r2SCAN+U+rVV10 predicts that monoclinic CuGa(CO₃)₂ in C2, No. 5 has a unit-cell volume (20 atoms) of 243.6 Å³.
PET-OMat-S (machine-learned potential) gives tetragonal perovskite SrRuO₃ in I4/mcm, No. 140 a volume of the conventional unit cell (Z = 4) of 248.3 Å³.
r2SCAN+SOC predicts that MoSi2-type Ti₂Pd has a conventional cell volume (Z = 2) of 95.53 Å³.
DFT-r2SCAN gives monoclinic Tl₂SnS₃ in P2₁/m, No. 11 a unit cell volume of 315.7 Å³ and a number of formula units Z of 2.
DFT-r2SCAN gives trigonal IrCoGeO₆ in P-31m, No. 162 a volume of the unit cell of 169.6 Å³ and a number of atoms in the cell of 18.
DFT-PBEsol gives tetragonal Zr₂Ti₂PbP in I4mm, No. 107 a cell volume V (Z = 2) of 221.3 Å³.
SevenNet-0 (machine-learned potential) predicts that trigonal Sn₄GeSiO₈ in P3m1, No. 156 has a volume of the conventional unit cell of 240.0 Å³ and a number of formula units Z of 1.
DFT-r2SCAN gives rhombohedral Rb₂InBiBr₆ in R3, No. 146 a cell volume (hexagonal axes, Z = 3) of 1206 Å³ and a volume per atom of 40.20 Å³.
DFT-HSE06 predicts that monoclinic CuAg₃Cd₂I₈ in C2, No. 5 has a cell volume (Z = 2) of 1075 Å³ and a volume per atom of 38.40 Å³.
BLYP gives cubic Nb₃Sn a unit cell volume (Z = 2) of 156.8 Å³.
DFT-HSE06 gives Tl2HgSiS4 in I-42m a unit cell volume (16 atoms) of 405.8 Å³.
DFT (LDA) gives trigonal Zn₃SeTe₂ in P3m1, No. 156 a unit-cell volume of 155.5 Å³, a number of formula units Z of 1 and a volume per atom of 25.92 Å³.
r2SCAN+rVV10 gives monoclinic YCl₃ in C2/m, No. 12 a volume of the conventional unit cell (16 atoms) of 479.4 Å³.
DFT-PBEsol predicts that cubic MoPtAgAl in F-43m, No. 216 has a cell volume of 246.4 Å³ and a number of atoms in the cell of 16.
r2SCAN+rVV10 gives monoclinic La₆CAs₂ in P2₁/c, No. 14 a unit cell volume (Z = 2) of 518.6 Å³.
DFT-r2SCAN predicts that cubic Ta₃CrRu₄ in Im-3m, No. 229 has a unit cell volume of 244.8 Å³, a number of formula units Z of 2 and a volume per atom of 15.30 Å³.
EAM (force field) predicts that monoclinic Fe₂PtPdNi₂ in P2/m, No. 10 has a unit cell volume of 74.11 Å³ and a number of formula units Z of 1.
DFT-r2SCAN gives tetragonal LaNbO₄ in P-4m2, No. 115 a unit-cell volume (6 atoms) of 75.50 Å³.
DFT-r2SCAN predicts that tetragonal Ru₂GeSi in P4/mmm, No. 123 has a unit cell volume of 52.00 Å³ and a number of formula units Z of 1.
r2SCAN+rVV10 predicts that FrDy2AlO5 in R32 has a volume of the unit cell (hexagonal axes) of 3337 Å³ and a number of atoms in the cell of 216.
r2SCAN+U gives V2Si4O13 in C2 a unit cell volume of 588.6 Å³, a number of formula units Z of 2 and a volume per atom of 15.49 Å³.
EAM (force field) predicts that orthorhombic MoCu in Pnma, No. 62 (remark: doubtful: it relaxed to a cell whose proportions differ from the given one's by over 8%) has a volume of the conventional unit cell of 225.6 Å³ and a number of atoms in the cell of 16.
DFT-PBEsol predicts that tetragonal TiCrIr₆ in P4/mmm, No. 123 has a cell volume (Z = 1) of 110.1 Å³.
DFT-r2SCAN predicts that Sr2BiTaO6 in Amm2 has a unit-cell volume of 462.1 Å³, a number of atoms in the cell of 20 and a volume per atom of 23.11 Å³.